Computed values

Calculations on Cu2K2S4Th (C2/m, #12) with DFT-HSE06 yield a conventional cell volume of 421.7 Å³ and a number of atoms in the cell of 18.
With TM, we obtain for Ba2MnNbO6 (Fm-3m, #225) (remark: not the ground state) a conventional cell volume (40 atoms) of 529.7 Å³.
With DFT-r2SCAN, we obtain for HgSSe3Zn3 (Cm, #8) a conventional cell volume of 374.7 Å³ and a number of formula units Z of 2.
Calculations on AlGaInN3 (P3m1, #156) with DFT-PBE yield a conventional cell volume of 153.1 Å³ and a number of formula units Z of 2.
With optB88-vdW, we obtain for AlAsGa2Sb2 (Imm2, #44) a conventional cell volume of 338.4 Å³ and a number of atoms in the cell of 12.
Calculations on rock-salt AgF with DFT-PBE yield a conventional cell volume (Z = 4) of 126.8 Å³.
Calculations on BiLi5O5 (C2/m, #12) with DFT-r2SCAN yield a conventional cell volume of 230.9 Å³ and a number of atoms in the cell of 22.
With AM05, we obtain for AgIn2LiSe4 (I-4, #82) a conventional cell volume of 438.0 Å³, a number of atoms in the cell of 16 and a volume per atom of 27.37 Å³.
With DFT-r2SCAN, we obtain for NbNiPd (Imm2, #44) a conventional cell volume (Z = 2) of 85.68 Å³.
Calculations on Ir5W (Cmmm, #65) with DFT-r2SCAN yield a conventional cell volume of 173.2 Å³, a number of formula units Z of 2 and a volume per atom of 14.43 Å³.
With DFT-PBEsol, we obtain for AgAlBa2O4 (P4/mmm, #123) a conventional cell volume (8 atoms) of 122.9 Å³.
Calculations on chalcopyrite As2SnZn with B3LYP yield a conventional cell volume (Z = 4) of 428.2 Å³.
Calculations on AlGa2N3 (P3m1, #156) with DFT-HSE06 yield a conventional cell volume (12 atoms) of 132.5 Å³.
Calculations on CdKP (P-6m2, #187) with PET-OMAD-S (machine-learned potential) yield a conventional cell volume of 82.93 Å³ and a number of atoms in the cell of 3.
With DFT-PBEsol, we obtain for AlBN2 (Pmc21) a conventional cell volume (8 atoms) of 64.41 Å³.
With DFT (LDA), we obtain for CoNbSi4Ti2 (Pmmm, #47) a conventional cell volume (Z = 1) of 106.5 Å³.
Calculations on Ga4PdSr (Cmcm, #63) with DFT-PBEsol yield a conventional cell volume of 458.3 Å³, a number of atoms in the cell of 24 and a volume per atom of 19.10 Å³.
Calculations on Cs2PdF3I (Amm2) with DFT-HSE06 yield a conventional cell volume of 388.4 Å³ and a number of formula units Z of 2.
Calculations on F6GaSc (R-3, #148) with PET-MAD-S 1.6 (machine-learned potential) yield a conventional cell volume (hexagonal axes) of 319.8 Å³ and a number of atoms in the cell of 24.
With GFN1-xTB (tight binding), we obtain for Al2Ga4P3As3 (P1) a conventional cell volume (12 atoms) of 270.6 Å³ and a volume per atom of 22.55 Å³.
With DFT-HSE06, we obtain for β-CuCNS (R3m) a conventional cell volume (hexagonal axes) of 216.8 Å³ and a number of atoms in the cell of 12.
With DFT-HSE06, we obtain for Ho3ScO6 (R-3) a conventional cell volume (hexagonal axes) of 829.8 Å³ and a number of atoms in the cell of 60.
Calculations on O5Sc2Sr2 (C2/m, #12) with DFT-PBEsol yield a conventional cell volume of 247.5 Å³ and a number of atoms in the cell of 18.
With r2SCAN+SOC, we obtain for Rh3Zn (P63/mmc) a conventional cell volume (Z = 2) of 109.3 Å³.
With MACE-MPA-0 (machine-learned potential), we obtain for CoNbO4 (Cmmm) a conventional cell volume (Z = 2) of 136.6 Å³.
With OFR2, we obtain for Ti4RuRh (P4/mmm) a conventional cell volume of 89.86 Å³, a number of formula units Z of 1 and a volume per atom of 14.98 Å³.
Calculations on Fe3Ni5Pt8 (Amm2, #38) with EAM (force field) yield a conventional cell volume (32 atoms) of 405.9 Å³.
With DFT-r2SCAN, we obtain for Al9Zn5 (R-3m, #166) a conventional cell volume (hexagonal axes) of 1295 Å³, a number of formula units Z of 6 and a volume per atom of 15.42 Å³.
Calculations on AsGaIn2P2 (Cm, #8) with r2SCAN+D3(BJ)-ATM yield a conventional cell volume (12 atoms) of 292.4 Å³.
Calculations on Ge2InPt7 (I4/mmm, #139) with DFT-r2SCAN yield a conventional cell volume of 327.8 Å³, a number of atoms in the cell of 20 and a volume per atom of 16.39 Å³.
Calculations on Cu2InGaTe4 (I-4) with GAM yield a conventional cell volume (16 atoms) of 509.3 Å³.
Calculations on Ca2PbF6 (P-6) with DFT-r2SCAN yield a conventional cell volume of 118.2 Å³ and a number of formula units Z of 1.